Calculated properties

## SnSi3 (space group Fmm2)
GFN1-xTB (tight binding) results
unit cell volume (16 atoms): 407.2 Å³
volume per atom: 25.45 Å³

## chalcopyrite-type BeSiP2
PET-OMAD-S (machine-learned potential) results
unit cell volume: 263.9 Å³
number of formula units Z: 4

## KLi2As (space group R-3m, no. 166)
r2SCAN results
unit cell volume (hexagonal axes, 12 atoms): 282.2 Å³

## Mn7As8 (space group P-3m1, no. 164)
r2SCAN results
unit cell volume: 267.4 Å³
number of formula units Z: 1
volume per atom: 17.83 Å³

## YCdAsO (space group P4/nmm)
HSE06 results
unit cell volume (8 atoms): 151.8 Å³
volume per atom: 18.98 Å³

## SrNi2Cu3 (space group P6/mmm)
WC results
unit cell volume (Z = 1): 88.40 Å³

## In2Ga3AsBi4 (space group R3m, no. 160)
r²SCAN+SOC results
unit cell volume (hexagonal axes, 30 atoms): 989.2 Å³

## TaNb2InC2 (space group R3m, no. 160)
r2SCAN results
unit cell volume (hexagonal axes): 254.0 Å³
number of atoms in the cell: 18

## Ta4WRu (space group P4/mmm, no. 123)
r2SCAN results
unit cell volume: 100.8 Å³
number of formula units Z: 1

## GaAlO3 (space group R-3, no. 148)
MACE-MPA-0+D3(BJ) (machine-learned potential) results
unit cell volume (hexagonal axes): 275.3 Å³
number of formula units Z: 6
volume per atom: 9.177 Å³

## CrTiN2 (space group P4/mmm)
SevenNet-l3i5 (machine-learned potential) results
unit cell volume (4 atoms): 37.11 Å³

## epsilon-HfH2 (space group I4/mmm, no. 139)
r2SCAN results
unit cell volume: 51.69 Å³
number of atoms in the cell: 6